Simulation summary

Crystal  Symmetry  Theory  Maximum-to-minimum directional phonon thermal conductivity ratio at 300 K from the r²SCAN functional  Smallest principal value of the lattice thermal conductivity tensor at 300 K calculated with the r²SCAN functional [W m-1 K-1]  Mean ratio of phonon line width to phonon frequency at 300 K (DFT-BTE, r2SCAN) [%]  Phonon thermal conductivity κph in the direction where it is highest, from the Boltzmann equation with r2SCAN at 300 K [W m-1 K-1]  Phonon mean-free-path at a normalised accumulated thermal conductivity of 0.5 at 300 K (Peierls–Boltzmann equation, r²SCAN) [nm]  Isotopically pure average lattice thermal conductivity at 300 K (r2SCAN, BTE) [W m-1 K-1]
SrGeTeO6  P312  DFT-r2SCAN  2.2  5.70  1.1  12.34  35.1  10.31